Computed values

* monoclinic C6H6IN [P2_1/m]: rVV10 cell volume V (Z = 2) 324.5 Å³
* monoclinic Sc5Se5S3 [P2_1]: r²SCAN+rVV10 unit cell volume (52 atoms) 1212 Å³
* orthorhombic Mn2FeNi3 [Pmmm]: MEAM (force field) (remark: doubtful: it relaxed to a cell whose proportions differ from the given one's by over 8%) conventional cell volume (Z = 1) 69.80 Å³
* MgCuP [P-62m]: PET-OMAD-S (machine-learned potential) unit cell volume 129.1 Å³, number of formula units Z 3
* Cs2Mn5O9 [P-3m1]: r²SCAN+U unit cell volume (Z = 1) 226.2 Å³, volume per atom 14.14 Å³
* orthorhombic Mn3(BO3)2 [Pnnm]: r²SCAN+U cell volume V 231.2 Å³, number of atoms in the cell 22
* WCo2Al [Fm-3m]: TM (remark: doubtful) volume of the conventional unit cell (16 atoms) 200.0 Å³
* orthorhombic ScMnNi [Imma]: r²SCAN cell volume (12 atoms) 180.2 Å³
* A15 Nb3Pb [Pm-3n]: BLYP cell volume V (Z = 2) 162.0 Å³
* monoclinic Pd5Pt3Zn3 [Cm]: r²SCAN volume of the conventional unit cell 323.4 Å³, number of formula units Z 2, volume per atom 14.70 Å³
* orthorhombic Ge2SnS2Te [Imm2]: GGA-PBEsol volume of the conventional unit cell 278.6 Å³, number of formula units Z 2
* tetragonal Ti2Sn3O10 [P4_2/mnm]: r²SCAN cell volume 342.6 Å³, number of atoms in the cell 30
* hexagonal HfNbN2 [P-6m2]: GGA-PBEsol unit cell volume 43.56 Å³, number of formula units Z 1
* rhombohedral Li4Rh2MgPb [R3m]: GGA-PBE volume of the unit cell (hexagonal axes, 24 atoms) 383.8 Å³
* orthorhombic ordered Sn0.5Ge0.5 [Pmma]: GGA-PBEsol unit cell volume 114.4 Å³, number of atoms in the cell 4
* Sr2Y2CP2 [Cc]: r²SCAN unit cell volume (Z = 4) 672.3 Å³
* CsK3Hf4Te8 [R3m]: HISS unit cell volume (hexagonal axes) 1525 Å³, number of atoms in the cell 48, volume per atom 31.77 Å³
* cubic MnRu4Ga3 [Im-3m]: r²SCAN unit cell volume 215.0 Å³, number of atoms in the cell 16
* rhombohedral PdPtAgAu [R3m]: r²SCAN volume of the unit cell (hexagonal axes, 12 atoms) 193.7 Å³
* orthorhombic Mo7ReS16 [Amm2]: r²SCAN+rVV10 cell volume 866.4 Å³, number of atoms in the cell 48
* trigonal TlCdBiCl6 [P312]: MACE-MPA-0 (machine-learned potential) unit-cell volume (Z = 1) 309.3 Å³
* cubic CaTiF6 [Fm-3m]: SevenNet-l3i5+D3(BJ) (machine-learned potential) cell volume V (Z = 4) 570.3 Å³
* B3 BeTe: SCAN unit cell volume (8 atoms) 180.0 Å³
* rhombohedral Ga3Sb2 [R-3m]: MACE-MPA-0 (machine-learned potential) cell volume (hexagonal axes) 349.9 Å³, number of atoms in the cell 15
* tetragonal ordered Mg0.25Zn0.75Se [P-4m2]: r²SCAN unit cell volume 188.7 Å³, number of atoms in the cell 8
* trigonal Ca2TeCl2 [P-3m1]: r²SCAN+rVV10 unit cell volume (5 atoms) 138.3 Å³
* Ta5Nb3O12 [R-3]: HSE cell volume V (hexagonal axes) 1627 Å³, number of formula units Z 6, volume per atom 13.56 Å³
* triclinic PtSi2O6 [P-1]: r²SCAN cell volume 736.0 Å³, number of formula units Z 6, volume per atom 13.63 Å³
* tetragonal Fe2Ni3 [I4/mmm]: r²SCAN unit cell volume (Z = 2) 110.1 Å³
* trigonal RbPtCu5AlAs2 [P3m1]: r²SCAN unit-cell volume 177.8 Å³, number of atoms in the cell 10
* Ca3Zn4Ge4 [Immm]: r²SCAN unit cell volume 428.6 Å³, number of atoms in the cell 22
* La2MgIr3Al4 [P-4m2]: r²SCAN unit-cell volume (10 atoms) 196.8 Å³